1. C9H7BrCuN3O2 (P-1, No. 2), (103) facet, outermost layer 2 H (out of C3H2), subsurface O (out of O2NH), C2NHBr (out of C3N2HBr), half a plane of C, CN (out of C3N2HBr), ONH (out of O2NH), 3 C (out of C3H2) and CuH, from the bulk band edges: DFT-HSE06 conduction band minimum below the vacuum level 3.44 eV
2. rutile-like CoC4N6, (010) facet, outermost layer N, subsurface 2 C, from the bulk band edges: DFT-r2SCAN conduction band minimum below the vacuum level 5.05 eV
3. Sr2MgRhO6 (I4/m, No. 87), (001) facet, outermost layer Sr2O2, subsurface MgRhO4, from the bulk band edges: DFT-HSE06 conduction band minimum below the vacuum level 4.29 eV
4. Ba2Pd(AsO4)2 (C2/m), (10-1) surface, ending in O over O, from the bulk band edges: DFT-r2SCAN conduction band minimum below the vacuum level 4.36 eV
5. Ca3WO6 (R-3, No. 148), (01-12) facet, outermost layer CaO2, subsurface Ca, from the bulk band edges: DFT-r2SCAN conduction band minimum below the vacuum level 1.14 eV
6. Ca2N2S (C2/c, No. 15), (010) facet, 5.8 Å thick film: DFT-r2SCAN conduction band minimum below the vacuum level 3.04 eV
7. ScTiTaO6 (P42nm, No. 102), (100) facet, 7.1 Å thick film: LDA+U conduction band minimum below the vacuum level 4.96 eV
8. NaSbF6 (Fm-3m, No. 225), (111) facet, outermost layer half a plane of Na, subsurface 3 F, from the bulk band edges: DFT-HSE06 conduction band minimum below the vacuum level 4.07 eV
9. CuTaS3 (Pnma, No. 62), (102) facet, outermost layer Cu, subsurface S, S, S, Ta, Ta, S and Cu, from the bulk band edges: DFT-HSE06 conduction band minimum below the vacuum level 4.38 eV
10. ordered Sb2Se2.625S0.375 (P-1, No. 2), (001) facet, outermost layer 4 Se, subsurface 4 Sb, from the bulk band edges: r²SCAN+rVV10 conduction band minimum below the vacuum level 4.16 eV
11. Ca2O(SO4) (C2/m, No. 12), (001) facet, outermost layer O, subsurface OS, from the bulk band edges: DFT-r2SCAN conduction band minimum below the vacuum level 2.33 eV
12. YNbO4 (P2/c, No. 13), (010) facet, 10.8 Å thick film: EV93 conduction band minimum below the vacuum level 3.21 eV
13. RbCl2F (Cm, No. 8), (010) facet, 4.6 Å thick film: DFT (LDA) conduction band minimum below the vacuum level 3.80 eV
14. AgB2S4O16 (P-1), (110) surface, ending in O over half a plane of O, S (out of SO), O (out of SO), half a plane of O, O, B, S, O and O, from the bulk band edges: DFT-r2SCAN conduction band minimum below the vacuum level 8.17 eV
15. MgAlCrO4 spinel (Imma, No. 74), (110) facet, outermost layer half a plane of Mg, subsurface AlCrO4, from the bulk band edges: DFT-HSE06 conduction band minimum below the vacuum level 1.12 eV
16. Cs3MgH5 (I4/mcm, No. 140), (100) facet, outermost layer Cs, subsurface 2 H, from the bulk band edges: DFT-HSE06 conduction band minimum below the vacuum level 0.07 eV
17. Bi2NiTiO6 (R3, No. 146), (11-20) facet, outermost layer O, subsurface O and O, from the bulk band edges: DFT-HSE06 conduction band minimum below the vacuum level 2.69 eV
18. ordered Hf0.5Zr0.5S3 (Pm, No. 6), (001) facet, outermost layer 2 S, subsurface Zr, from the bulk band edges: r²SCAN+rVV10 conduction band minimum below the vacuum level 4.70 eV
19. β-LiAlH4, (001) facet, 13.0 Å thick film: HSEsol conduction band minimum below the vacuum level 2.05 eV
20. Li2SnSe3 (Cc, No. 9), (11-1) facet, outermost layer half a plane of Se, subsurface 2 Li, from the bulk band edges: DFT-HSE06 conduction band minimum below the vacuum level 3.89 eV
21. SrNiH6 (R-3m), (11-20) surface, 9.3 Å film: DFT-PBEsol conduction band minimum below the vacuum level 3.63 eV
22. Sr2Ca(PO4)2 (R-3m), (01-15) surface, ending in O over 2 O, from the bulk band edges: DFT-r2SCAN conduction band minimum below the vacuum level 0.54 eV
23. SrMg5P4 (P-3m1), (10-12) surface, ending in Mg over Mg and P, from the bulk band edges: DFT-HSE06 conduction band minimum below the vacuum level 2.10 eV
24. Ba2ZnAs2 (Ibam, No. 72), (110) facet, outermost layer Ba, subsurface As, from the bulk band edges: DFT-HSE06 conduction band minimum below the vacuum level 1.36 eV
25. V3O5 (P2/c), (001) surface, ending in 2 O over 2 V, O, O, 2 V, O, O, 2 V, 2 O, 2 O, 2 O, 2 V and 2 O, from the bulk band edges: r²SCAN+U conduction band minimum below the vacuum level 4.18 eV
26. BaLaAgS3 (Cmcm, No. 63), (001) facet, outermost layer half a plane of BaAgS, subsurface S, from the bulk band edges: r²SCAN+rVV10 conduction band minimum below the vacuum level 2.84 eV
27. Ti2VO6 (P42/mnm, No. 136), (101) facet, outermost layer O, subsurface V, from the bulk band edges: r²SCAN+U conduction band minimum below the vacuum level 5.10 eV
28. ZnSiO3 (Ibam, No. 72), (100) facet, outermost layer half a plane of Zn, subsurface 2 O, from the bulk band edges: DFT-r2SCAN conduction band minimum below the vacuum level 2.52 eV
29. LaAsS3 (Pna21, No. 33), (100) facet, outermost layer S (out of AsS), subsurface As (out of AsS), La, S, S, S, S, La, AsS, AsS and La, from the bulk band edges: DFT-r2SCAN conduction band minimum below the vacuum level 3.62 eV
30. C10H14N2O8P2Zn2 (P21/c, No. 14), (10-1) facet, outermost layer H, subsurface O (out of HO2), 2 H, half a plane of H and HO2, from the bulk band edges: DFT-HSE06 conduction band minimum below the vacuum level 3.06 eV
31. LuOBr (P4/nmm, No. 129), (001) facet, outermost layer Br, subsurface Lu, from the bulk band edges: r²SCAN+rVV10 conduction band minimum below the vacuum level 2.65 eV
32. Gd3Al5O12 garnet, (110) facet, outermost layer half a plane of Al, subsurface O, from the bulk band edges: DFT-HSE06 conduction band minimum below the vacuum level 2.02 eV